DFT results

compound & symmetry & case & theory & remark & result \\
\hline
La3Ga4Al2 & C2/m & - & r2SCAN & - & real dielectric function ε1(633 nm) 4.0; imaginary part of the dielectric function at 633 nm 15 \\
ZnBeTe2 & Pmn2_1 & hole carriers & HSE06+SOC & - & Seebeck coefficient S at T = 600 K and doping concentration 1e+18 cm⁻³ 491 μV K⁻¹; Seebeck coefficient S at T = 600 K and doping concentration 1e+19 cm⁻³ 299 μV K⁻¹; Seebeck coefficient S at T = 600 K and doping concentration 1e+20 cm⁻³ 144 μV K⁻¹; Seebeck coefficient S at T = 600 K and doping concentration 1e+21 cm⁻³ 52 μV K⁻¹ \\
La2BiN & P4/nmm & - & r2SCAN+rVV10 & - & pressure coefficient dω/dp of the highest optical phonon 5.1 cm-1/GPa; mode Grüneisen parameter of the highest-frequency phonon 0.67; γ_min for phonon modes with ω ≥ 50 cm-1 -2.4; bulk modulus 63 GPa \\
La2MgO4 & I4/mmm & - & r2SCAN & - & shortest Mg–O bond length 1.95 Å; shortest La–O bond length 2.33 Å \\
YAgCu & I4mm & - & PBEsol & without LO-TO splitting & maximum zone-center phonon frequency (no LO-TO splitting) 189 1/cm \\
Au2Ga2SeS3 & C2 & - & r2SCAN & signs depend on the cell's orientation & second harmonic generation (SHG) coefficient d23 -30.4 pm/V; second harmonic generation (SHG) coefficient d16 16.1 pm/V; second harmonic generation (SHG) coefficient d22 -14.7 pm/V; second harmonic generation (SHG) coefficient d14 -13.9 pm/V \\
BaNi3Ge2 & C2/m & - & r2SCAN & - & L* (CIELAB colour) 75; CIELAB a* 1; colour coordinate b* 8; CIELAB chroma 8 \\
(310) YZr4N5 surface & I4/m & - & r2SCAN & - & work function 1.9 eV \\
Sr3ZnPdO6 & R-3c & - & r2SCAN & - & average on-site force constant of Sr 126 N/m; average on-site force constant of Zn 104 N/m; average on-site force constant of Pd 637 N/m; average on-site force constant of O 160 N/m \\
ordered Zr0.5Ti0.5N & P6_3/mmc & - & r2SCAN & - & mass per unit volume 6.38 g/cm^3; energy relative to competing phases 103 meV/atom; atomisation energy per atom 6.83 eV per atom; total DOS at the Fermi energy 0.08 per eV per atom \\
LaCoPO & P4/nmm & - & r2SCAN & - & interband ε2 at 0.5 eV 0.90; interband ε2 at 0.75 eV 0.82; interband ε2 at 1 eV 3.9; interband ε2 at 1.25 eV 6.6; interband ε2 at 1.5 eV 9.1; interband ε2 at 2 eV 8.6 \\
SnAs4Se7 & P-3m1 & electrons in the conduction band & HSE06+SOC & - & Seebeck coefficient S at T = 600 K and doping concentration 1e+18 cm⁻³ -272 μV K⁻¹; Seebeck coefficient S at T = 600 K and doping concentration 1e+19 cm⁻³ -199 μV K⁻¹; Seebeck coefficient S at T = 600 K and doping concentration 1e+20 cm⁻³ -90 μV K⁻¹ \\
Lu2GaTe & R-3m & - & PBEsol & - & lowest optical phonon frequency at Γ (imaginary shown as negative) 91.60 1/cm; ab-plane electron-phonon resistivity at 300 K 29.86 μΩ-cm; c-axis electron-phonon resistivity at 300 K 58.49 μΩ-cm; electron-phonon coupling strength λ 0.364; electronic mean free path ℓ at 300 K 7.298 nm \\
SrV2(P2O7)2 & P-1 & for T = 600 K & r2SCAN+U & - & κ_lat 1.7 W m⁻¹ K⁻¹; phonon thermal conductivity of the isotopically pure crystal 1.7 W m⁻¹ K⁻¹; phonon thermal conductivity for a grain size of 100 nm 1.7 W m⁻¹ K⁻¹; lattice heat diffusivity 0.60 mm²/s; volumetric heat capacity at constant volume 2.87 MJ/(m³ K); heat-capacity-weighted anharmonic linewidth (% of frequency) 4.7 \\
CsYCdSe3 & Cmcm & - & r2SCAN+rVV10 & - & me* along a 0.30 m_e; electron effective mass along [001] 1.2 m_e; electron m* (∥ b) 1.2 m_e \\
Mg3RhZn & Pmmn & - & r2SCAN & - & L* (CIELAB colour) 85; CIELAB a* -4; colour coordinate b* 9; CIELAB chroma 10 \\
TlMnVBr6 & C2 & - & r2SCAN+U+rVV10 & - & Vzz at the V nucleus 6.21 ×10²¹ V/m²; asymmetry parameter of the electric field gradient at V 0.90; magnitude of CQ(V) 7.81 MHz; highest pure quadrupole resonance frequency of vanadium 1.53 MHz \\
SrCa7Mn5Ti3O22 & P1 & - & r2SCAN+U & - & Vzz at the Sr nucleus 10.2 ×10²¹ V/m²; asymmetry parameter of the electric field gradient at Sr 0.92; magnitude of CQ(Sr) 75.2 MHz; highest pure quadrupole resonance frequency of strontium 11.6 MHz \\
SrCdSn2O6 & R3 & - & r2SCAN & - & mass per unit volume 6.890 g/cm^3; average nearest-neighbor distance ⟨dNN⟩ 2.110 Å; lattice parameter a 5.644 Å; c 13.98 Å; average of the 6 shortest interatomic distances from the Sr site 2.613 Å \\
C17H9Cl2NO3Pb & P-1 & - & r2SCAN+rVV10 & - & Vzz at the N nucleus -7.19 ×10²¹ V/m²; asymmetry parameter of the electric field gradient at N 0.15; magnitude of CQ(N) 3.55 MHz; highest pure quadrupole resonance frequency of nitrogen 2.80 MHz; Vzz at the Pb nucleus -7.67 ×10²¹ V/m²; asymmetry parameter of the electric field gradient at Pb 0.61 \\
C5H6BiCl4N & Cc & electrons in the conduction band & HSE06+SOC & - & Seebeck coefficient S at T = 900 K and doping concentration 1e+18 cm⁻³ -713 μV K⁻¹; Seebeck coefficient S at T = 900 K and doping concentration 1e+19 cm⁻³ -515 μV K⁻¹; Seebeck coefficient S at T = 900 K and doping concentration 1e+20 cm⁻³ -316 μV K⁻¹; Seebeck coefficient S at T = 900 K and doping concentration 1e+21 cm⁻³ -117 μV K⁻¹ \\
LuSc22MoSe24S24 & P1 & - & r2SCAN & - & B0 55 GPa \\
cubic perovskite BaMoO3 & - & - & SG4 & - & lowest optical phonon frequency at Γ (imaginary shown as negative) 137.8 1/cm \\
CsNpTe2Cl & P2_1/m & - & r2SCAN+rVV10 & - & me* 9.00 m_e \\
MgZn5S4Se2 & P3m1 & -1% equibiaxial strain in (0001) & r2SCAN & - & strain-induced change in total energy 1.868 meV/atom; mean in-plane stress (negative in compression) -1.440 GPa \\
C49 TiSi2 & Cmcm & - & PET-OMat-S (machine-learned potential) & without LO-TO splitting & maximum zone-center phonon frequency (no LO-TO splitting) 448 1/cm \\
Sr2GeN2 & P42/mbc & - & r2SCAN & - & average Sr vibrational frequency ωav 135 1/cm; average Ge vibrational frequency ωav 188 1/cm; average N vibrational frequency ωav 399 1/cm \\
ordered Sn0.5Si0.5Se2 & P-42c & hole carriers & HSE06+SOC & - & maximum power factor divided by relaxation time at 300 K 15 ×10¹⁰ W/(m K² s); maximum power factor divided by relaxation time at 600 K 24 ×10¹⁰ W/(m K² s); maximum power factor divided by relaxation time at 900 K 26 ×10¹⁰ W/(m K² s) \\
Cr4ZrSe8 & P-3m1 & on the lattice of Cr4TiSe8 & PBEsol & - & net magnetization 0.8 Bohr magnetons per atom \\
Na3Y3MoO8 & C2/m & - & r2SCAN+U & - & me* 3.60 m_e \\
monoclinic HfO2 & P21/c & Mg on Hf's site next to Sr on Hf's site & r2SCAN & the host may rearrange around Mg_Hf–Sr_Hf(0) & metastable acceptor level (0/-1) above Ev 0.41 eV \\
Ni2Cu2Al3 & R3m & Pd substituting for Ni (site 2 of 2), 25% Pd & PBEsol & - & density of states N(E) averaged over approximately EF ± 0.4 eV 0.500 states/eV per atom \\